Au3Ag (100) surface (space group #139), 6.1 Å thick film by PET-MAD-S 1.6 (machine-learned potential) => γ_surf 1.04 J m-2
ThNb2O7 (space group C2/m), (100) surface by DFT-r2SCAN => γ_surf 0.93 J m-2
Ag5In5Sn2(SO4)12 (110) surface (space group #10) by DFT-r2SCAN (remark: perhaps lowered by a distortion) => γ_surf 1.09 J m-2
CaIr3B2 (11-21) surface (space group #191) by DFT-r2SCAN => γ_surf 2.08 J m-2
Heusler Co2MnSi (111) surface (space group #225) by DFT-r2SCAN => γ_surf 2.81 J m-2
La2GaN3 (010) surface (space group #15), 2 La termination above 2 N by DFT-r2SCAN => γ_surf 1.09 J m-2
La5NS4 (space group R-3m), (11-20) surface, 6.0 Å film by DFT-HSE06 (remark: doubtful: it includes the strain energy of another functional's geometry) => γ_surf 1.04 J m-2
hexagonal zinc selenide (21-30) surface by r²SCAN+rVV10 => γ_surf 0.52 J m-2 [observed: ZnSe (F-43m): surface energy = 0.6 J/m² ((110) face, fracture energy, fracture experiments)]